r²SCAN gives the MgPtCd (10-11) surface (space group P63/mmc) a γ_surf of 1.1 J m-2.
optB88-vdW predicts that the NbPtGe (0 0 1) surface (space group Pnma) (t_film = 7.5 Å) (remark: doubtful: it includes the strain energy of another functional's geometry) has a γ_surf of 1.8 J m-2.
r²SCAN predicts that the CaLaAuSi3 (0 1 1) surface (space group Fmmm) has a γ_surf of 1.2 J m-2.
GGA-PBEsol predicts that the Ga2Al3As3Sb2 (1 0 0) surface (space group I-4m2) (t_film = 8.3 Å) has a γ_surf of 0.6 J m-2.